DFT results

Calculations on VPF in Cmmm with DFT-HSE06 (remark: not the ground state) yield a magnetic moment of 1.27 μB per formula unit.

Calculations on ScInMnMoO₆ in R3 with DFT (LDA) (remark: another spin order may be lower) yield a total magnetic moment of 6.92 μB/formula unit.